Simulation summary

formula	space group	method	remark	result
RbCeGaSe4	P21/m	r2SCAN+rVV10	-	unit cell volume (Z = 2) 402.8 Å³; volume per atom 28.77 Å³
GdAuZn2	Cmcm, orthorhombic	GGA-PBEsol	-	unit cell volume 297.0 Å³; number of atoms in the cell 16
NaCl-type UN	-	MS2	-	unit cell volume (Z = 4) 111.6 Å³
La4In3Ga	R-3m, rhombohedral	PET-OMAD-S (machine-learned potential)	-	unit cell volume (hexagonal axes) 679.6 Å³; number of formula units Z 3
fcc Zr	-	GGA-PBEsol	-	unit cell volume (4 atoms) 89.01 Å³
zinc-blende GeC	F-43m, cubic	LDA	-	unit cell volume (Z = 4) 94.75 Å³; volume per atom 11.84 Å³
NiCu3	Pm-3m, cubic	r²SCAN	-	unit cell volume 44.52 Å³; number of atoms in the cell 4; volume per atom 11.13 Å³
K8PaO6	R-3, rhombohedral	r2SCAN+rVV10	-	unit cell volume (hexagonal axes, Z = 3) 1184 Å³
YGa2	P6/mmm, hexagonal	GGA-PBEsol	-	unit cell volume 60.64 Å³; number of formula units Z 1
Sn5Ge2Pb3	Imm2, orthorhombic	GGA-PBEsol	-	unit cell volume 683.1 Å³; number of atoms in the cell 20
GeSiO4	C2221, orthorhombic	GGA-PBE	-	unit cell volume (24 atoms) 367.3 Å³; volume per atom 15.30 Å³
fluorite-type PbF2	-	r2SCAN, at 300 K with vibrations	-	unit cell volume 214.0 Å³; number of atoms in the cell 12
Sc2ZrZnC	P4/mmm	HSE06	-	unit cell volume 90.48 Å³; number of atoms in the cell 5; volume per atom 18.10 Å³
chalcopyrite ZnSnP2	I-42d, tetragonal	r²SCAN	-	unit cell volume (16 atoms) 361.6 Å³
Fe5Sn2Si	Cmmm, orthorhombic	PET-OMat-S (machine-learned potential)	not the ground state	unit cell volume 215.2 Å³; number of formula units Z 2
Ca3PtAl3Sn2	P-62m, hexagonal	WC	-	unit cell volume (9 atoms) 199.0 Å³